Simulation summary

Task: estimate the PBEsol+DMFT result for C40 VSi2 (P6222).
Answer: electronic heat capacity coefficient γ 6.960 mJ/(mol K²)
Measurements on it find a Sommerfeld coefficient of 6.06 mJ/(mol K²) (low-temperature specific heat).